Calculated properties

Compound & Symmetry & Method & Result \\
\hline
AlAu$_5$Zn$_5$ & No. 2 & r²SCAN & N_5d(E$_F$) of Au in states/(eV·Au atom) 0.057; N_3d(E$_F$) of Zn in states/(eV·Zn atom) 0.005; N_3p(E$_F$) of Al in states/(eV·Al atom) 0.34 \\
TaW & No. 8 & r²SCAN & N_5d(E$_F$) of Ta in states/(eV·Ta atom) 0.60; N_5d(E$_F$) of W in states/(eV·W atom) 0.55 \\
Ge$_4$IrPd$_3$Y$_2$ & No. 99 & r²SCAN & N_4d(E$_F$) of Y in states/(eV·Y atom) 0.69; N_5d(E$_F$) of Ir in states/(eV·Ir atom) 0.40; N_4d(E$_F$) of Pd in states/(eV·Pd atom) 0.32; N_4s(E$_F$) of Ge in states/(eV·Ge atom) 0.041; N_4p(E$_F$) of Ge in states/(eV·Ge atom) 0.40 \\
As$_3$BiLa$_2$Rh$_4$ & No. 115 & r²SCAN & N_4p(E$_F$) of As in states/(eV·As atom) 0.40 \\